Simulation summary

According to MACE-MPA-0 (machine-learned potential), V₂Ir₃Zn (P4/mmm) has a unit-cell volume (6 atoms) of 84.15 Å³. According to rev-vdW-DF2, Hf₂WTiTe₈ (C2/m) has a cell volume V of 658.5 Å³, a number of formula units Z of 2 and a volume per atom of 27.44 Å³. At the r2SCAN level, α-tin (Fd-3m) shows a cell volume V (8 atoms) of 282.9 Å³. At the r2SCAN+rVV10 level, Mg₆GaGe₂ (Immm) shows a conventional cell volume (18 atoms) of 390.1 Å³. According to SevenNet-l3i5+D3(BJ) (machine-learned potential), NbS₂Br₂ (P-1) has a unit cell volume of 239.0 Å³, a number of formula units Z of 2 and a volume per atom of 23.90 Å³. At the r2SCAN level, Rh₂CuZn₃ (Cmmm) shows a unit-cell volume of 156.7 Å³ and a number of formula units Z of 2. At the r2SCAN+rVV10 level, Y4Mn5Ga3 (C2/m) shows a conventional cell volume (24 atoms) of 466.6 Å³ and a volume per atom of 19.44 Å³. According to PBEsol, Al₃SiCP₂N (Pm) has a conventional cell volume (Z = 1) of 116.9 Å³. At the r2SCAN level, CoSb3 (Im-3) shows a unit cell volume of 742.7 Å³ and a number of atoms in the cell of 32. At the r2SCAN+rVV10 level, YBiTe3 (R3m) shows a volume of the unit cell (hexagonal axes) of 519.8 Å³ and a number of atoms in the cell of 15. According to r2SCAN, Ba₃Al₂GeSi (Imm2) has a cell volume V of 446.3 Å³ and a number of atoms in the cell of 14. According to r2SCAN, Sc₂Co₃Al₉ (Cmcm) has a unit cell volume (Z = 4) of 819.3 Å³. According to r2SCAN, CaZnSi (P6₃/mmc) has a unit cell volume (6 atoms) of 126.3 Å³. At the MS2 level, BaPbZr₂O₆ (P4mm) shows a volume of the conventional unit cell of 146.2 Å³ and a number of atoms in the cell of 10. At the r2SCAN level, BaSbO₃ (Fm-3m) shows a cell volume of 610.8 Å³ and a number of formula units Z of 8. According to HSEsol, Ge3SiO8 (P21/c) has a volume of the conventional unit cell (24 atoms) of 208.8 Å³.